First-principles data

Compound, Symmetry, Case, Functional, Remark, Result
Sc₄O₄Se₃, Amm2, hole transport, r2SCAN + spin-orbit coupling, "The undoped crystal's own electrons and holes change the coefficient by 10 μV/K or more up to 10¹⁸ per cm³ at 900 K, and the second set's often at heavier doping and lower temperature too. Those values hang on the gap, and on giving electrons and holes the same relaxation time. r2SCAN usually makes a gap too narrow. HSE06 gives these bands a gap of 1.39 eV", thermoelectric power (TEP) at 600 K with doping of 1e+18 per cubic centimetre 638 uV/K; thermoelectric power (TEP) at 600 K with doping of 1e+19 per cubic centimetre 441 uV/K; thermoelectric power (TEP) at 600 K with doping of 1e+20 per cubic centimetre 250 uV/K; thermoelectric power (TEP) at 600 K with doping of 1e+21 per cubic centimetre 78 uV/K
Ba₆SrZr(BO₃)₆, R3̄, hole transport, HSE06 + spin-orbit coupling, "The holes are so heavy that they may hop rather than move in bands, which the calculation assumes", thermoelectric power (TEP) at 600 K with doping of 1e+18 per cubic centimetre 793 uV/K; thermoelectric power (TEP) at 600 K with doping of 1e+19 per cubic centimetre 595 uV/K; thermoelectric power (TEP) at 600 K with doping of 1e+20 per cubic centimetre 396 uV/K; thermoelectric power (TEP) at 600 K with doping of 1e+21 per cubic centimetre 196 uV/K
ZnAu₂(CN)₈·8H₂O, P1̄, free carriers (electrons), r2SCAN + spin-orbit coupling, -, thermoelectric power (TEP) at 600 K with doping of 1e+18 per cubic centimetre -698 uV/K; thermoelectric power (TEP) at 600 K with doping of 1e+19 per cubic centimetre -500 uV/K; thermoelectric power (TEP) at 600 K with doping of 1e+20 per cubic centimetre -301 uV/K; thermoelectric power (TEP) at 600 K with doping of 1e+21 per cubic centimetre -99 uV/K
AgPb2Br5, C2/c, holes, HSE06 + spin-orbit coupling, -, thermoelectric power (TEP) at 600 K with doping of 1e+18 per cubic centimetre 613 uV/K; thermoelectric power (TEP) at 600 K with doping of 1e+19 per cubic centimetre 415 uV/K; thermoelectric power (TEP) at 600 K with doping of 1e+20 per cubic centimetre 218 uV/K; thermoelectric power (TEP) at 600 K with doping of 1e+21 per cubic centimetre 55 uV/K
CaYCuTe₂Se, Cmcm, free carriers (electrons), HSE06 + spin-orbit coupling, -, thermoelectric power (TEP) at 600 K with doping of 1e+18 per cubic centimetre -512 uV/K; thermoelectric power (TEP) at 600 K with doping of 1e+19 per cubic centimetre -315 uV/K; thermoelectric power (TEP) at 600 K with doping of 1e+20 per cubic centimetre -138 uV/K
Ca2In2S5, P-3m1, electrons, HSE06 + spin-orbit coupling, -, thermoelectric power (TEP) at 600 K with doping of 1e+18 per cubic centimetre -413 uV/K; thermoelectric power (TEP) at 600 K with doping of 1e+19 per cubic centimetre -223 uV/K; thermoelectric power (TEP) at 600 K with doping of 1e+20 per cubic centimetre -71 uV/K
La₂H₅, I4₁/amd, free carriers (electrons), r2SCAN + spin-orbit coupling, "The undoped crystal's own electrons and holes change the coefficient by 10 μV/K or more up to 10²¹ per cm³ at 300 K, up to 10²¹ at 600 K and up to 10²¹ at 900 K, and the second set's often at heavier doping and lower temperature too. Those values hang on the overlap, and on giving electrons and holes the same relaxation time. r2SCAN can close a real gap. HSE06 gives these bands no gap", thermoelectric power (TEP) at 600 K with doping of 1e+18 per cubic centimetre -12 uV/K; thermoelectric power (TEP) at 600 K with doping of 1e+19 per cubic centimetre -12 uV/K; thermoelectric power (TEP) at 600 K with doping of 1e+20 per cubic centimetre -12 uV/K; thermoelectric power (TEP) at 600 K with doping of 1e+21 per cubic centimetre -16 uV/K
BaAg₂SiSe₄, I4̄2m, free carriers (electrons), HSE06 + spin-orbit coupling, -, thermoelectric power (TEP) at 600 K with doping of 1e+18 per cubic centimetre -372 uV/K; thermoelectric power (TEP) at 600 K with doping of 1e+19 per cubic centimetre -186 uV/K; thermoelectric power (TEP) at 600 K with doping of 1e+20 per cubic centimetre -60 uV/K
BiTa₂O₆F, Imma, free carriers (electrons), HSE06 + spin-orbit coupling, -, thermoelectric power (TEP) at 600 K with doping of 1e+18 per cubic centimetre -585 uV/K; thermoelectric power (TEP) at 600 K with doping of 1e+19 per cubic centimetre -389 uV/K; thermoelectric power (TEP) at 600 K with doping of 1e+20 per cubic centimetre -212 uV/K; thermoelectric power (TEP) at 600 K with doping of 1e+21 per cubic centimetre -101 uV/K
BaYCuSe₃, Cmcm, hole transport, r2SCAN + spin-orbit coupling, "The undoped crystal's own electrons and holes change the coefficient by 10 μV/K or more up to 10¹⁸ per cm³ at 900 K, and the second set's often at heavier doping and lower temperature too. Those values hang on the gap, and on giving electrons and holes the same relaxation time. r2SCAN usually makes a gap too narrow. HSE06 gives these bands a gap of 1.68 eV", thermoelectric power (TEP) at 600 K with doping of 1e+18 per cubic centimetre 584 uV/K; thermoelectric power (TEP) at 600 K with doping of 1e+19 per cubic centimetre 388 uV/K; thermoelectric power (TEP) at 600 K with doping of 1e+20 per cubic centimetre 212 uV/K; thermoelectric power (TEP) at 600 K with doping of 1e+21 per cubic centimetre 87 uV/K
rhombohedral holmium oxyfluoride, -, hole transport, r2SCAN + spin-orbit coupling, -, thermoelectric power (TEP) at 600 K with doping of 1e+18 per cubic centimetre 782 uV/K; thermoelectric power (TEP) at 600 K with doping of 1e+19 per cubic centimetre 583 uV/K; thermoelectric power (TEP) at 600 K with doping of 1e+20 per cubic centimetre 385 uV/K; thermoelectric power (TEP) at 600 K with doping of 1e+21 per cubic centimetre 187 uV/K
half-Heusler YPdBi, F-43m, electrons, HSE06 + spin-orbit coupling, -, thermoelectric power (TEP) at 600 K with doping of 1e+18 per cubic centimetre -7 uV/K; thermoelectric power (TEP) at 600 K with doping of 1e+19 per cubic centimetre -71 uV/K; thermoelectric power (TEP) at 600 K with doping of 1e+20 per cubic centimetre -237 uV/K; thermoelectric power (TEP) at 600 K with doping of 1e+21 per cubic centimetre -92 uV/K
KNdPdO₃, C2/m, hole transport, DFT-HSE06, -, thermoelectric power (TEP) at 600 K with doping of 1e+18 per cubic centimetre 780 uV/K; thermoelectric power (TEP) at 600 K with doping of 1e+19 per cubic centimetre 582 uV/K; thermoelectric power (TEP) at 600 K with doping of 1e+20 per cubic centimetre 384 uV/K; thermoelectric power (TEP) at 600 K with doping of 1e+21 per cubic centimetre 185 uV/K
Cu₂WO₄, P1̄, hole transport, r2SCAN + spin-orbit coupling, "The undoped crystal's own electrons and holes change the coefficient by 10 μV/K or more up to 10¹⁹ per cm³ at 900 K, and the second set's often at heavier doping and lower temperature too. Those values, of which some even have their sign reversed, hang on the gap, and on giving electrons and holes the same relaxation time. r2SCAN usually makes a gap too narrow. HSE06 gives these bands a gap of 2.29 eV; The holes are so heavy that they may hop rather than move in bands, which the calculation assumes", thermoelectric power (TEP) at 600 K with doping of 1e+18 per cubic centimetre 770 uV/K; thermoelectric power (TEP) at 600 K with doping of 1e+19 per cubic centimetre 572 uV/K; thermoelectric power (TEP) at 600 K with doping of 1e+20 per cubic centimetre 373 uV/K; thermoelectric power (TEP) at 600 K with doping of 1e+21 per cubic centimetre 173 uV/K
RhIn₃, P4₂/mnm, hole transport, r2SCAN + spin-orbit coupling, "The undoped crystal's own electrons and holes change the coefficient by 10 μV/K or more up to 10²¹ per cm³ at 300 K, up to 10²¹ at 600 K and up to 10²¹ at 900 K, and the second set's often at heavier doping and lower temperature too. Those values, of which some even have their sign reversed, hang on the overlap, and on giving electrons and holes the same relaxation time. HSE06 gives these bands no gap", thermoelectric power (TEP) at 600 K with doping of 1e+18 per cubic centimetre -7 uV/K; thermoelectric power (TEP) at 600 K with doping of 1e+19 per cubic centimetre -7 uV/K; thermoelectric power (TEP) at 600 K with doping of 1e+20 per cubic centimetre -7 uV/K; thermoelectric power (TEP) at 600 K with doping of 1e+21 per cubic centimetre -14 uV/K
wurtz-stannite AgCd₂GaSe₄, -, hole transport, r2SCAN + spin-orbit coupling, "The undoped crystal's own electrons and holes change the coefficient by 10 μV/K or more up to 10¹⁸ per cm³ at 900 K, and the second set's often at heavier doping and lower temperature too. Those values hang on the gap, and on giving electrons and holes the same relaxation time. r2SCAN usually makes a gap too narrow. HSE06 gives these bands a gap of 1.46 eV", thermoelectric power (TEP) at 600 K with doping of 1e+18 per cubic centimetre 601 uV/K; thermoelectric power (TEP) at 600 K with doping of 1e+19 per cubic centimetre 404 uV/K; thermoelectric power (TEP) at 600 K with doping of 1e+20 per cubic centimetre 222 uV/K; thermoelectric power (TEP) at 600 K with doping of 1e+21 per cubic centimetre 87 uV/K